[r2SCAN] Y4InGa3 [Pmm2]: electric field gradient Vzz at In = 6.59 ×10²¹ V/m², indium electric field gradient (EFG) asymmetry parameter = 0.89, magnitude of the In quadrupole coupling constant = 123 MHz, position of the highest-frequency peak in the indium NQR spectrum = 19.1 MHz
[r2SCAN] CuNiS2 (copper nickel sulfide) [P-4m2]: (ρλ)_max (worst transport axis) = 42.7 ×10⁻¹⁶ Ω m²
[GFN1-xTB (tight binding)] SiGe [I-4]: C44 = 49.35 GPa, Poisson's ratio νH in the Hill approximation = 0.278, empirically predicted hardness HV = 6.095 GPa, polycrystalline longitudinal elastic wave velocity vl = 6.022 km s⁻¹, polycrystalline transverse sound velocity = 3.339 km s⁻¹, elastic-constant Debye temperature TD = 388.8 K
[r2SCAN+rVV10] C10H20CdN10O10 [P-1]: electron DOS effective mass = 11 m_0, effective conduction band density of states (300 K) = 9.1e+20 per cm³, splitting between the lowest and second-lowest conduction bands = 0.17 eV, hole mass = 48 m_0, effective hole mass for density of states calculations = 18 m_0, effective DOS Nv (T = 300 K) = 1.9e+21 per cm³
[r2SCAN] La-Co-Ni-Sn compound La2CoNiSn4 [Amm2]: shortest Ni–Sn distance = 2.47 Å, shortest Co–Sn distance = 2.50 Å, shortest La–Sn distance = 3.40 Å
[r2SCAN] BaNi2P2 (barium nickel phosphide) [I4/mmm]: n(Ba 5p) per atom summed over filled states = 6.0, occupied Ba 5p band center relative to the Fermi level = -13.80 eV, n(Ni 3d) per atom summed over filled states = 8.9, occupied Ni 3d band center relative to the Fermi level = -2.55 eV, n(P 3p) per atom summed over filled states = 4.1, occupied P 3p band center relative to the Fermi level = -4.00 eV
[HSE06] KTbS2 (potassium terbium sulfide) [R-3m], Tb_i (remark: 4f levels left out): (+1/0) defect level above the top of the valence band = 3.00 eV, donor ionization energy (+1/0) = 0.20 eV
[r2SCAN] Zn2Sb [C2/m]: interband ε2 at 0.5 eV = 57, interband ε2 at 0.75 eV = 49, interband ε2 at 1 eV = 41, interband ε2 at 1.25 eV = 41, interband ε2 at 1.5 eV = 37, interband ε2 at 2 eV = 31
[r2SCAN+rVV10] Cs3Mg2Br5Cl2 [I4/mmm]: n(Cs 5p) per atom summed over filled states = 6.0, DOS-weighted average of E − E_VBM over occupied Cs 5p states = -6.55 eV, n(Br 4p) per atom summed over filled states = 5.8, DOS-weighted average of E − E_VBM over occupied Br 4p states = -1.28 eV, n(Cl 3p) per atom summed over filled states = 5.8, DOS-weighted average of E − E_VBM over occupied Cl 3p states = -1.55 eV
[r2SCAN+rVV10] BaGa2Se4 (barium gallium selenide) [I422]: vibrational free energy at 50 K = 25 meV per atom, vibrational free energy at 100 K = 20 meV per atom, vibrational free energy at 298 K = -40 meV per atom, vibrational free energy at 600 K = -192 meV per atom, vibrational free energy at 1000 K = -453 meV per atom
[r2SCAN] Mg-Pt-In compound Mg4Pt2In3 [C2/m]: abs. cross section per particle volume (small sphere in water, 400–700 nm) = 16 μm²/μm³, abs. cross section per particle volume (small sphere in water, 700–1350 nm) = 3.9 μm²/μm³
[HSE06] Nb-Ir-Co compound NbIrCo [P63/mmc], 4 GPa: cell volume per atom = 13 Å³ per atom
[MACE-MPA-0 (machine-learned potential)] NaTaO2 (sodium tantalum oxide) [P63/mmc]: C44 = 94.55 GPa, Poisson's ratio νH in the Hill approximation = 0.242, polycrystalline longitudinal elastic wave velocity vl = 5.926 km s⁻¹, polycrystalline transverse sound velocity = 3.459 km s⁻¹, elastic-constant Debye temperature TD = 514.0 K
[r2SCAN+rVV10] Pm-3m NbIr3(111) on Pm-3m HfIr3(111): ideal work of separation = 6.43 J/m2, d_min (film–substrate) = 2.69 Å, ΔΦ (film relative to the substrate) = 0.402 eV
[r2SCAN] Ca2NpN3 (calcium neptunium nitride) [C2/m]: average Bader charge of Ca = 1.45 e, average Bader charge of Np = 2.17 e, average Bader charge of N = -1.69 e
[RPA] β-manganese monoboride, geometry: r2SCAN (remark: from α-Mn): heat of formation = -0.4 eV per atom [expt.: formation enthalpy -75.3 kJ/mol (orthorhombic, 298.15 K)]